r2SCAN meta-GGA gives Au2InGa2 (P63/mmc) a current spin polarization P (majority minus minority) of 0.00 %, a smallest principal plasma frequency of 4.52 eV, a free-carrier plasma frequency along the direction where it is highest of 7.20 eV, a ρλ of 12.6 10⁻¹⁶ Ω m², a ρλ figure of merit along the optimum axis of 10.2 10⁻¹⁶ Ω m² and a resistivity–mean free path product along the least favorable axis of 23.8 10⁻¹⁶ Ω m².
r2SCAN meta-GGA gives Cu4Zn3Si (R-3m) a current spin polarization P (majority minus minority) of 0.00 %, a smallest principal plasma frequency of 7.89 eV, a free-carrier plasma frequency along the direction where it is highest of 8.12 eV, a ρλ of 10.2 10⁻¹⁶ Ω m², a ρλ figure of merit along the optimum axis of 10.0 10⁻¹⁶ Ω m² and a resistivity–mean free path product along the least favorable axis of 10.8 10⁻¹⁶ Ω m².